Simulation summary

ordered Hf0.5Zr0.5O2 in Pc, no. 7, Al_Zr-Si_Hf complex, alloy in an ordered configuration
functional: HSE06
remark: some electrons of Al_Zr–Si_Hf(-3) may be the host's own
total spin moment for q = -3: 0 μ_B

orthorhombic AgCaLaSeTe2 in Cmcm, no. 63
functional: HISS+SOC
electron effective mass m*: 0.64 m0

trigonal Hf2NZr6(01-14) surface in P-3m1, no. 164
functional: r²SCAN
surface energy σ: 1.72 J/m²

rhombohedral PaRb3Sb3Se8 in R-3m, no. 166
functional: r2SCAN+rVV10
E above hull: 51 meV atom⁻¹
E_coh: 3.58 eV/atom
density: 5.06 g cm⁻³
formation enthalpy with spin-orbit coupling: -0.945 eV/atom

In4SnTe7 in Pmn21
functional: r2SCAN+rVV10
conduction-band effective mass along b: 0.27 m0
conduction-band effective mass along a: 0.63 m0
me*[001]: 1.1 m0

monoclinic Cu2HgSSe2SnTe in Cm, no. 8
functional: HSE06
highest Γ-point phonon frequency of the simulation cell: 320.4 cm-1
ΔE_mix vs. Cm Cu2HgSnSe3Te and Cm Cu2HgSnS3Te: -3.226 meV atom⁻¹

cubic AlCoHfRu in F-43m, no. 216
functional: r²SCAN
incompressibility: 205 GPa

orthorhombic CaIn4Rh in Pmma, no. 51
functional: HSE06 + spin-orbit coupling
Seebeck coefficient Sa of the undoped material at room temperature: 0 μV K⁻¹
Seebeck coefficient Sa of the undoped material at 600 K: -1 μV K⁻¹
Seebeck coefficient Sa of the undoped material at 900 K: -1 μV K⁻¹
Seebeck tensor component Sbb at room temperature without doping: 2 μV K⁻¹
Seebeck tensor component Sbb at 600 K without doping: 3 μV K⁻¹
Seebeck tensor component Sbb at 900 K without doping: 5 μV K⁻¹

orthorhombic BaCaMgP2 in Cmc2_1, no. 36
functional: r2SCAN + spin-orbit coupling
remark: The undoped crystal's own electrons and holes change the coefficient by 10 μV/K or more up to 10¹⁸ per cm³ at 900 K, and the second set's often at heavier doping and lower temperature too. Those values hang on the gap, and on giving electrons and holes the same relaxation time. r2SCAN usually makes a gap too narrow. HSE06 gives these bands a gap of 1.38 eV
intrinsic electrical conductivity divided by the relaxation time at 600 K: 0.00013 ×10¹⁸ per Ω m s
intrinsic electrical conductivity divided by the relaxation time at 900 K: 0.0075 ×10¹⁸ per Ω m s

BaMgSb2 in P4/nmm
functional: r2SCAN+rVV10
Ba-5d N(EF) per eV per Ba atom: 0.19
Sb-5s N(EF) per eV per Sb atom: 0.008
Sb-5p N(EF) per eV per Sb atom: 0.15

cubic Ni3Ru5 in Im-3m, no. 229
functional: PET-OMat-S (machine-learned potential)
lowest q = 0 optical phonon frequency ν_opt (minus sign if imaginary): -189.3 cm-1

C26H30N4S4 in P-1
functional: r2SCAN+rVV10
E above hull: 143 meV atom⁻¹
E_coh: 4.78 eV/atom
density: 1.45 g cm⁻³

rhombohedral magnesium thioaluminate in R-3m, no. 166, F_S, Wyckoff 6c, x = 0, y = 0, z = 0.3
functional: r2SCAN+rVV10 with HSE06 band edges
unpaired-spin count for q = +1: 0.00
unpaired-spin count for q = 0: 1
unpaired-spin count for q = -1: 0.00

Li3MnSbO6 in C2
functional: r2SCAN+U
electric field gradient Vzz at Mn: -2.02 ×10²¹ V/m²
quadrupole asymmetry parameter for manganese: 0.65
unsigned quadrupole coupling constant (QCC) of Mn: 16.1 MHz
highest ν_NQR(Mn): 4.52 MHz
electric field gradient Vzz at Sb: 5.27 ×10²¹ V/m²
quadrupole asymmetry parameter for antimony: 0.03

Ta2Al3 in C2/m
functional: r²SCAN
formation energy: -0.27 eV/atom
experimental value: Ta2Al3 (phase not stated): formation enthalpy = -94.6 kJ/mol (298 K, Knudsen effusion mass spectrometry)

single-layer WSSe (Se side down) supported on Ag (111)
functional: r2SCAN+rVV10
energy per unit area to separate the interface into unrelaxed slabs: 0.607 J/m²
interfacial separation d_int: 2.89 Å
WF of the contact: 4.62 eV
vacuum level (VL) shift due to the added sheet: 0.117 eV